Computed values

hexagonal Sc6CoSe2 [P-62m]; PBEsol; unit cell volume (Z = 1) 169.2 Å³
orthorhombic BAl3As4 [Amm2]; GFN1-xTB (tight binding); volume of the conventional unit cell (Z = 2) 311.3 Å³
Li2GaAlO4 [I-4]; HSE06; volume of the unit cell 166.6 Å³; number of atoms in the cell 16
LiTl2CuSiTe4 [P1]; r²SCAN+rVV10; cell volume V (9 atoms) 251.8 Å³
tetragonal AgCd2GaSe4 [I-42m]; OFR2; unit cell volume (16 atoms) 419.8 Å³
rhombohedral Mn4Co8AlSi3 [R-3m]; PBE; unit-cell volume (hexagonal axes) 539.0 Å³; number of atoms in the cell 48; volume per atom 11.23 Å³
rhombohedral Ba12Ga7O [R-3]; r2SCAN; unit cell volume (hexagonal axes, 60 atoms) 2344 Å³
trigonal ordered In0.5Ga0.5P0.5Sb0.5 [P3m1]; LDA; volume of the unit cell (4 atoms) 104.5 Å³
alamosite (lead metasilicate); r2SCAN; volume of the unit cell 898.2 Å³; number of formula units Z 12; volume per atom 14.97 Å³
tetragonal TiCrMn2Rh12 [I4/mmm]; r2SCAN; volume of the conventional unit cell 441.7 Å³; number of atoms in the cell 32
tetragonal MnPt2Ag [P4/mmm]; r2SCAN; unit cell volume 61.80 Å³; number of formula units Z 1
ThNiPN [P4/nmm]; r2SCAN; unit cell volume 131.2 Å³; number of atoms in the cell 8
L12 TiCo3; r2SCAN; volume of the unit cell (Z = 1) 46.16 Å³
La2MgCo9 [R3m]; r2SCAN; cell volume (hexagonal axes, Z = 3) 539.3 Å³
Zr4Al2CN [P-3m1]; PET-OMat-S (machine-learned potential); cell volume (8 atoms) 135.9 Å³; volume per atom 16.98 Å³
tetragonal RhCuAl2 [P4/mmm]; MACE-MPA-0 (machine-learned potential); unit-cell volume 53.21 Å³; number of atoms in the cell 4; volume per atom 13.30 Å³
Ca4BiI5 [I4/mmm]; PET-OMAD-S+D3(BJ) (machine-learned potential); unit-cell volume (Z = 2) 756.9 Å³
Y2Ni2O5 [P42/m]; TM; cell volume 205.0 Å³; number of formula units Z 2
orthorhombic ZrNb7Ni [Imm2]; r2SCAN; unit cell volume 318.5 Å³; number of atoms in the cell 18; volume per atom 17.69 Å³
tetragonal ZnIn2GeN4 [I-42m]; r2SCAN; cell volume V (16 atoms) 214.1 Å³
wurtzite gallium phosphide [P63mc]; PBEsol; volume of the conventional unit cell (4 atoms) 80.39 Å³
orthorhombic lithium tantalate [Pnma]; PBEsol; volume of the conventional unit cell (20 atoms) 203.2 Å³
monoclinic Tl2HgNpBr8 [P2/m]; r²SCAN+U; volume of the unit cell 464.3 Å³; number of atoms in the cell 12
BaPbBi4Nb4O18 [Amm2]; HSE06; unit-cell volume 805.8 Å³; number of atoms in the cell 56